Simulation summary

| compound | symmetry | case | method | remark | total magnetic moment per atom [Bohr magnetons per atom] |
|---|---|---|---|---|---|
| orthorhombic Ti-Co compound TiCo<sub>5</sub> | #65 | - | DFT (LDA) | - | 0.85 |
| Mn2OF3 | Amm2 | - | r²SCAN+U | - | 1.50 |
| orthorhombic barium tantalum oxide (BaTa<sub>6</sub>O<sub>16</sub>) | #38 | - | r²SCANh | - | 0.00 |
| tetragonal Ni-Rh-Cu compound Ni<sub>2</sub>RhCu | #123 | - | DFT-r2SCAN | the magnetic order is undecided | 0.57 |
| tetragonal Ni-Pt-Ag compound NiPt<sub>5</sub>Ag<sub>2</sub> | #139 | - | DFT-r2SCAN | - | 0.25 |
| tetragonal manganese nickel rhodium nitride (Mn<sub>2</sub>NiRhN) | #123 | - | DFT-r2SCAN | - | 0.00 |
| tetragonal Ca-Y-Mg compound CaY<sub>3</sub>Mg<sub>2</sub> | #123 | - | DFT-r2SCAN | - | 0.00 |
| monoclinic LaFe<sub>6</sub>Pd<sub>2</sub>TlSb<sub>24</sub> | #3 | - | DFT-PBEsol | - | 0.00 |
| monoclinic magnesium manganese chloride (MgMnCl<sub>6</sub>) | #5 | - | r²SCAN+U+rVV10 | - | 0.38 |
| monoclinic Fe-Ir-Ni-Pd compound FeIr<sub>4</sub>Ni<sub>2</sub>Pd | #6 | - | DFT-PBEsol | - | 0.39 |
| YNi2TaO6 | R3 | on the lattice of ScNi2TaO6 | DFT-HSE06 | - | 0.00 |
| tetragonal Ti-Nb compound Ti<sub>2</sub>Nb<sub>3</sub> | #139 | - | DFT-r2SCAN | - | 0.00 |